First-principles data

compound & space group & method & result \\
\hline
Ru2Al3 & I4/mmm & PBE & unit cell volume 138.1 Å³; number of formula units Z 2; volume per atom 13.81 Å³ \\
ScPd$_{2}$Li & Fm$\bar{3}$m & PET-MAD-S 1.6 (machine-learned potential) & unit cell volume 252.2 Å³; number of atoms in the cell 16 \\